Simulation summary

r2SCAN+rVV10 run on IrNi3Au6Al2 (P3m1) finished: cell volume = 187.4 Å³, number of atoms in the cell = 12, volume per atom = 15.62 Å³
rigid-ion Morse (force field) run on Sc4GeO8 (C2/m) finished: unit cell volume (26 atoms) = 337.1 Å³, volume per atom = 12.96 Å³
r²SCAN run on Gd2MgIrO6 (P21/c) finished: unit cell volume = 234.2 Å³, number of atoms in the cell = 20
r²SCAN run on Cs7Au5H2 (Immm) finished: unit cell volume (28 atoms) = 1058 Å³
rVV10 run on V2SnPt2Se10 (Cm) finished: unit cell volume = 683.3 Å³, number of atoms in the cell = 30
PBE+U run on MgEu2Ru2 (P4/mbm) finished: unit cell volume = 241.1 Å³, number of atoms in the cell = 10
SevenNet-l3i5 (machine-learned potential) run on Ba2PbGeO6 (P4/mmm) finished: unit cell volume (10 atoms) = 146.7 Å³
PET-OMat-S (machine-learned potential) run on La3CuSiS7 (P63) finished: unit-cell volume (Z = 2) = 544.3 Å³
LDA run on Hf6Pd16Ge7 (Fm-3m) finished: unit-cell volume (116 atoms) = 1778 Å³, volume per atom = 15.33 Å³
SevenNet-0 (machine-learned potential) run on AgBiO3 (silver bismuthate) (C2/m) finished: unit-cell volume (20 atoms) = 329.6 Å³
GAM run on CaTcF6 (Fm-3m) finished: conventional cell volume (32 atoms) = 597.7 Å³
r2SCAN+rVV10 run on SrN2 (strontium pernitride) (I4/mmm) finished: unit cell volume (6 atoms) = 91.14 Å³
vdW-DF-cx run on Co2NiSi6 (P-3m1) finished: cell volume (Z = 1) = 116.2 Å³, volume per atom = 12.91 Å³
PBE+D3(BJ) run on ReWS2Se2 (P3m1) finished: unit cell volume = 109.7 Å³, number of atoms in the cell = 6
PET-OMat-S (machine-learned potential) run on Ti2W2VN5 (I4mm) finished: unit-cell volume = 195.5 Å³, number of atoms in the cell = 20
r2SCAN+rVV10 run on LaCeGeCl2 (P3m1) finished: conventional cell volume (Z = 1) = 143.8 Å³